Ti4N3 (Cmmm) by DFT (r2SCAN) → absorption of a small sphere in water (400 to 700 nm) 19 μm²/μm³, absorption of a small sphere in water (700 to 1350 nm) 4.5 μm²/μm³
LiCo(CO3)2·4H2O (Cc) by r²SCAN+U+rVV10 → quadrupole coupling size (Co) 12.2 MHz, highest NQR line (Co) 2.49 MHz
ScAgCuCd (F-43m), on the lattice of ScAgCuIn by DFT (r2SCAN) → lowest optical phonon at the zone centre (negative if imaginary) 94.28 cm⁻¹
C4H16Cl4FeN2 (P2_1/c), pressurized to 2 GPa by rVV10 → largest spin moment on one atom 3.341 μB
Rh6Mo5W (Cmmm) by DFT (r2SCAN) → colour CIELAB (L*) 85, colour CIELAB (a*) 0.00, colour CIELAB (b*) 0.00, colour CIELAB (C*) 0.00
CuK2Rb3AsP (R3m) by DFT-PBEsol → volume 31.0 Å³/atom
FeLiF6 (P4_2nm) by r²SCAN+U → electrons per atom (filled shells, Fe 3d) 5.4, band centre from the valence band top (filled shells, Fe 3d) -5.31 eV, electrons per atom (filled shells, F 2p) 5.5, band centre from the valence band top (filled shells, F 2p) -1.80 eV
SnZrTe (P4/nmm) by DFT (r2SCAN) → resistivity at 300 K 32.0 μΩ cm
CuBaSb2 (P4/nmm) by r²SCAN+rVV10 → field gradient Vzz (Ba) -1.39 ×10²¹ V/m², field gradient's asymmetry (Ba) 0.00, quadrupole coupling size (Ba) 7.93 MHz, highest NQR line (Ba) 3.96 MHz, field gradient Vzz (Cu) -0.36 ×10²¹ V/m², field gradient's asymmetry (Cu) 0.00
Rb3CuAu2Cl9 (P-3m1) by r²SCAN+rVV10 → nearest neighbours (Cu–Cl) 2.41 Å, nearest neighbours (Au–Cl) 2.52 Å, nearest neighbours (Rb–Cl) 3.49 Å
a-BaO/GaN interface by r²SCAN with hybrid band edges (remark: a learned potential made the glass; this method failed a lab check: barrier for electrons) → electron barrier 0.654 eV
GaRuNi2Sc4 (R-3m) by DFT (r2SCAN) → electrons per atom (filled shells, Sc 3d) 1.9, band centre from the Fermi level (filled shells, Sc 3d) -2.05 eV, electrons per atom (filled shells, Ni 3d) 8.8, band centre from the Fermi level (filled shells, Ni 3d) -2.04 eV, electrons per atom (filled shells, Ru 4d) 7.6, band centre from the Fermi level (filled shells, Ru 4d) -2.17 eV